Calculated properties

Q: What does DFT (r2SCAN) give for Sc2Co3Al (P63/mmc, No. 194) (remark: doubtful: a missing or small moment may come from starting with too little spin, or none)?
A: The unit-cell volume (12 atoms) is 166.7 Å³.

Task: estimate the SevenNet-l3i5 (machine-learned potential) result for B1-molybdenum mononitride.
Answer: cell volume (Z = 4) 82.73 Å³

Q: What does DFT-PBEsol give for AuSbS2 (P-1, No. 2)?
A: The volume of the unit cell is 202.2 Å³ and the number of formula units Z is 2.

Task: estimate the r2SCAN+D3(BJ) result for Hf4Ta4Te3Se (I4mm, No. 107).
Answer: conventional cell volume 533.1 Å³, number of formula units Z 2 and volume per atom 22.21 Å³

Q: What does DFT (r2SCAN) give for La2Pd3CuGe4 (P-4m2)?
A: The unit cell volume (10 atoms) is 192.2 Å³ and the volume per atom is 19.22 Å³.

Q: What does DFT (r2SCAN) give for SrAg2In5 (Immm, No. 71)?
A: The cell volume is 402.4 Å³ and the number of atoms in the cell is 16.

Q: What does hybrid DFT (HSE06) give for Hg2SnGeP4 (I-4, No. 82)?
A: The conventional cell volume is 381.2 Å³ and the number of atoms in the cell is 16.

Task: estimate the MACE-MPA-0 (machine-learned potential) result for RhAuNi2Ge2 (P4mm, No. 99).
Answer: unit cell volume 84.73 Å³ and number of formula units Z 1

Q: What does optB88-vdW give for CaZrTi2O7 (C2)?
A: The volume of the conventional unit cell is 314.8 Å³, the number of atoms in the cell is 22 and the volume per atom is 14.31 Å³.

Q: What does DFT-PBEsol give for Li3CrO3H3 (R3, No. 146)?
A: The unit cell volume (hexagonal axes, 30 atoms) is 266.7 Å³.

Q: What does r2SCAN+rVV10 give for C16H12NiO12 (P-1)?
A: The volume of the conventional unit cell (Z = 1) is 363.7 Å³.

Q: What does DFT-PBE give for TaNbS (P4/nmm)?
A: The cell volume V (Z = 2) is 104.6 Å³.

Q: What does DFT-PBEsol give for Hf5InN6 (C2/m, No. 12)?
A: The volume of the unit cell is 277.0 Å³, the number of formula units Z is 2 and the volume per atom is 11.54 Å³.

Task: estimate the optB86b-vdW result for Mo2SiSe2S4 (P-3m1, No. 164).
Answer: unit cell volume 169.6 Å³ and number of atoms in the cell 9

Task: estimate the hybrid DFT (HSE06) result for Ca2LaO3 (P-3m1, No. 164).
Answer: volume of the unit cell (Z = 1) 89.03 Å³

Task: estimate the TPSS result for CaAlF6 (Fm-3m, No. 225).
Answer: unit cell volume (32 atoms) 537.3 Å³